Calculated properties

* LiTh2S3 (lithium thorium sulfide) [P-3m1]: r2SCAN attenuation length at a wavelength of 30.4 nm from time-dependent DFT 32.7 nm, attenuation length at a wavelength of 58.4 nm from time-dependent DFT 11.7 nm, TDDFT reflectance at 30.4 nm 0.81 %, TDDFT reflectance at 58.4 nm 7.1 %